Calculated properties

| compound | space group | case | method | result |
|---|---|---|---|---|
| TbTi2Ga4 | I4/mmm, tetragonal | (101)-oriented surface, 8.4 Å thick layer | PBEsol+DMFT | largest lasting moment of a d shell in the paramagnet 0.387 μB; largest instantaneous moment of a d shell 1.670 μB; mass enhancement of the quasiparticles 1.212 |
| RuPt | P4/mmm, tetragonal | shear strain of +3.38% between the [001] and [100] directions | PBEsol+DMFT | largest lasting moment of a d shell in the paramagnet 0.245 μB; largest instantaneous moment of a d shell 1.620 μB; mass enhancement of the quasiparticles 1.202 |
| CoPt2Cu4 | Immm, orthorhombic | (100)-oriented surface, 4.0 Å thick layer | PBEsol+DMFT | largest lasting moment of a d shell in the paramagnet 1.795 μB; largest instantaneous moment of a d shell 1.941 μB |
| FeTi2Si2 | P4/mbm | - | PBEsol+DMFT | largest lasting moment of a d shell in the paramagnet 0.711 μB; largest instantaneous moment of a d shell 1.809 μB; mass enhancement of the quasiparticles 1.882 |